Computed values

According to r2SCAN+rVV10, tetragonal strontium molybdate(VI) has a top Γ-point phonon frequency ν_max with the long-range dipole-dipole (LO-TO) correction of 920 cm⁻¹.
At the revPBE level, barium manganese trioxide (P63mc, no. 186) shows a top Γ-point phonon frequency ν_max with the long-range dipole-dipole (LO-TO) correction of 639 cm⁻¹.
Measurements on BP (F-43m) find a zone-centre LO phonon of 828.9 cm⁻¹ (zincblende, 298 K, Raman scattering). At the PBE+D3 level, cubic boron monophosphide shows a top Γ-point phonon frequency ν_max with the long-range dipole-dipole (LO-TO) correction of 828 cm⁻¹ and an ω_LO(Γ) of 828 cm⁻¹.
In experiments on YbTe (Fm-3m), the zone-centre LO phonon is 145 cm⁻¹ (IR). According to MS2, ytterbium monotelluride (Fm-3m, no. 225) (remark: the same as without the splitting, since it is a metal in MS2) has a top Γ-point phonon frequency ν_max with the long-range dipole-dipole (LO-TO) correction of 128 cm⁻¹.
Experimentally, TlCl (Pm-3m) has a zone-centre LO phonon of 158 cm⁻¹ (infrared reflectivity oscillator fit). According to revPBE, TlCl (Pm-3m) has a top Γ-point phonon frequency ν_max with the long-range dipole-dipole (LO-TO) correction of 137 cm⁻¹ and an ω_LO(Γ) of 137 cm⁻¹.
At the PBE0 level, K2SO4 (Pnma) shows a top Γ-point phonon frequency ν_max with the long-range dipole-dipole (LO-TO) correction of 1219 cm⁻¹.
According to PBE0, cadmium(II) chloride (R-3m, no. 166) has a top Γ-point phonon frequency ν_max with the long-range dipole-dipole (LO-TO) correction of 231 cm⁻¹.